DFT results

| Compound | Symmetry | Functional | Result |
|---|---|---|---|
| ZrTaCN | R3m | DFT-r2SCAN | cell volume (hexagonal axes) 139.9 Å³; number of formula units Z 3 |
| Co₂NiSi₆ | P3̄m1 | MACE-MPA-0 (machine-learned potential) | cell volume (9 atoms) 117.7 Å³; volume per atom 13.08 Å³ |
| Au₂ZnGeSe₄ | I4̄ | DFT-PBEsol | cell volume (16 atoms) 384.7 Å³ |
| CrS₃ | Ama2 | PBE+rVV10L | cell volume 398.4 Å³; number of formula units Z 4 |
| Ba₂NiRhO₆ | Fm3̄m | r2SCAN+U | cell volume (Z = 4) 517.2 Å³; volume per atom 12.93 Å³ |
| RbSrCO₃F | P6̄m2 | MS2 | cell volume (Z = 1) 116.5 Å³ |
| AuGaSTe | I2₁2₁2₁ | HISS | cell volume (16 atoms) 405.4 Å³ |
| Zn₅Ga₂S₈ | I4̄m2 | DFT-PBEsol | cell volume (Z = 2) 591.7 Å³ |
| LuCoF6 | P-1 | r2SCAN+U | cell volume 115.0 Å³; number of formula units Z 1 |
| FrCs₂ScF₆ | I4/m | DFT-r2SCAN | cell volume (20 atoms) 448.9 Å³; volume per atom 22.45 Å³ |
| HfAl | P6̄m2 | LAK | cell volume (2 atoms) 40.05 Å³ |
| NbSi₃C₄ | P3m1 | GFN1-xTB (tight binding) | cell volume (Z = 1) 95.46 Å³ |
| GaVC₂ | P6₃mc | DFT-PBEsol | cell volume (8 atoms) 97.34 Å³ |
| TiTaMo₂ | Fm3̄m | EAM (force field) | cell volume 264.0 Å³; number of formula units Z 4 |
| Ta₃WGe₄Si₄ | Cm | DFT-PBEsol | cell volume (Z = 2) 356.5 Å³ |
| Mg2NiAg | Fm-3m | BLYP | cell volume (Z = 4) 269.5 Å³ |
| YAu2Tl | Fm-3m | DFT-PBEsol | cell volume (Z = 4) 336.2 Å³; volume per atom 21.01 Å³ |
| Ag4PtSe3 | P21/c | r2SCAN+rVV10 | cell volume 632.6 Å³; number of formula units Z 4 |
| CsCl-type YRh | - | MACE-MPA-0 (machine-learned potential) | cell volume 40.70 Å³; number of atoms in the cell 2 |
| ZrTa₂C₂ | Immm | DFT-r2SCAN | cell volume 139.5 Å³; number of atoms in the cell 10 |
| LiMg₂Pt | Fm3̄m | DFT-r2SCAN | cell volume 261.5 Å³; number of atoms in the cell 16 |
| Ta5Si | Cmmm | DFT-r2SCAN | cell volume (Z = 2) 206.5 Å³; volume per atom 17.21 Å³ |
| Pb₂BiNbO₆ | Pmm2 | r2SCAN+rVV10 | cell volume (10 atoms) 165.6 Å³ |
| Sr₂ScAgF₈ | I4/mmm | DFT-r2SCAN | cell volume (24 atoms) 345.8 Å³ |